Simulation summary

monoclinic FeLiO4Si (space group Pc) by r2SCAN+U -> largest atomic moment 3.84 μB, magnetisation 0.00 T, lead of parallel spins over the best other order -2 meV per magnetic atom